First-principles data

We ran r2SCAN on orthorhombic LaZn2Al4 (space group Cmmm, #65) and found that its ωp is 5.27 eV, its rms Fermi velocity ⟨v_F²⟩^(1/2) is 7.66 ×10⁵ m/s, its ρλ is 14.6 ×10⁻¹⁶ Ω m², its minimum plasma frequency is 4.30 eV, its maximum plasma energy ħω_p is 5.93 eV and its ρ × λ (best axis) is 12.0 ×10⁻¹⁶ Ω m².